Calculated properties

According to PBE+U, Ba3Co2O6 (I4/mmm) has a conventional cell volume of 347.8 Å³ and a number of formula units Z of 2.

According to DFT-PBE, PtNi3SiGe3 (Pm) has a conventional cell volume of 113.3 Å³ and a number of atoms in the cell of 8.

According to HISS, Hf4PdPtNi2Si4 (Pm) has a conventional cell volume (12 atoms) of 204.8 Å³ and a volume per atom of 17.07 Å³.

According to DFT-PBEsol, β-TaNO (P21/c) has a conventional cell volume (Z = 4) of 126.9 Å³.